DFT results

When zinc molybdate (P-1) (temperature: 300) is calculated with Boltzmann equation in PET-MAD, on a structure that the potential relaxed and DFT didn't, the mean lattice thermal conductivity at 300 K by the Boltzmann equation in a learned potential is 1.06 W/(m K), the lattice thermal conductivity in its best direction at 300 K by the Boltzmann equation in a learned potential is 1.23 W/(m K), the lattice thermal conductivity in its worst direction at 300 K by the Boltzmann equation in a learned potential is 0.86 W/(m K), the ratio of the best direction's lattice thermal conductivity to the worst's at 300 K by the Boltzmann equation in a learned potential is 1.43, the mean lattice thermal conductivity with one isotope of each element at 300 K by the Boltzmann equation in a learned potential is 1.06 W/(m K) and the mean width of the phonons, as a share of their frequency, at 300 K by the Boltzmann equation in a learned potential is 6.87 %. When Al6GaP4As3 (R3m) is calculated with PET-OMat-S (machine-learned potential), the elastic constant C44 is 38.06 GPa, the Poisson's ratio (Hill average) is 0.254, the Vickers hardness (empirical estimate) is 6.570 GPa, the longitudinal speed of sound in a polycrystal is 6.489 km/s, the transverse speed of sound in a polycrystal is 3.728 km/s and the elastic Debye temperature is 440.1 K. We ran r2SCAN+rVV10 shifted to the HSE06 gap on BiTl2KBr6 (R3) and found that its refractive index at 589 nm (across c) is 2.14 and its refractive index at 589 nm (along c) is 2.10. We ran PET-OMat-S (machine-learned potential) on La2AuAg3 (Pmm2) (at 4 GPa) and found that its volume is 23.2 Å³ per atom. When interstitial H in SrZr6O2F22 (P63mc) (in the growth that favours it most) is calculated with r2SCAN with HSE06 band edges (remark: The perfect crystal gains by a distortion that a defect or a carrier set off in another calculation, so it is probably unstable at 0 K, and these numbers are for the undistorted form), the formation energy with Fermi level in mid gap is -0.30 eV. When ZnInON (Pmc21) is calculated with DFT-r2SCAN, the vibrational free energy (50 K) is 58 meV/atom, the vibrational free energy (100 K) is 56 meV/atom, the vibrational free energy (200 K) is 44 meV/atom, the vibrational free energy (298 K) is 24 meV/atom, the vibrational free energy (600 K) is -75 meV/atom and the vibrational free energy (1000 K) is -263 meV/atom. When Ag2AuTi (I4/mmm) (same cell size and shape as ScAuAg2) is calculated with optB88-vdW, the net magnetic moment is 0.22 μB per atom. We ran DFT-r2SCAN on Pt2PdSrO6 (Cmmm) (at 300 kelvin) and found that its frequency below which heat is carried (50%) is 68 cm-1 and its frequency below which heat is carried (90%) is 176 cm-1. When CuBS2 (I-42d) is calculated with DFT-r2SCAN, the electrons per atom (filled shells, Cu 3d) is 9.8, the band centre from the valence band top (filled shells, Cu 3d) is -2.11 eV, the electrons per atom (filled shells, B 2p) is 2.3, the electrons per atom (filled shells, S 3p) is 4.5 and the band centre from the valence band top (filled shells, S 3p) is -4.92 eV. When Sn substituting for Ga in GaBPAs (R3m) (under -1.2% of biaxial strain in the (0001) plane (on the ordered crystal's own axes), 1 in 7) is calculated with WC, the calculated widest gap near the Fermi level is 0.203 eV and the calculated gap between filled and empty levels is 0.000 eV. We ran r2SCAN+rVV10 with HSE06 band edges on Fm-3m PrN(100) on P-3m1 HfS2(0001) (remark: 4f levels left out) and found that its valence offset (film less substrate) is 1.33 eV and its conduction offset (film less substrate) is -0.09 eV. We ran r2SCAN+rVV10 on SnBi4S7 (P-3m1) and found that its shear modulus is 22.5 GPa, its Young's modulus is 56.2 GPa, its Poisson ratio is 0.25, its density is 6.32 g/cm³, its hydrostatic bulk modulus is 33.7 GPa and its universal anisotropy index is 1.6.